{"formula": "AgScP2Se6", "sg": "P-31c", "case": "N on Se's site, in the growth that favours it most", "xc": "r2SCAN+rVV10 with HSE06 band edges", "formation energy with Fermi level in mid gap [eV]": 1.32}
{"formula": "rhombohedral ZnDyPO", "sg": "R-3m, No. 166", "case": "T/K = 300", "xc": "r2SCAN meta-GGA", "median free path (heat carriers) [nm]": 55, "median speed (heat carriers) [km/s]": 2.5, "median lifetime (heat carriers) [ps]": 21}
{"formula": "Li3Ag4Zn2", "sg": "P-3m1", "xc": "r2SCAN meta-GGA", "permittivity at 633 nm (ε1)": -20, "permittivity at 633 nm (ε2)": 4.5}
{"formula": "hexagonal Ba3CoC3N3", "sg": "P63/m, No. 176", "xc": "r2SCAN meta-GGA", "mean Bader charge (Ba) [e]": 1.45, "mean Bader charge (Co) [e]": 0.07, "mean Bader charge (C) [e]": 0.21, "mean Bader charge (N) [e]": -1.68}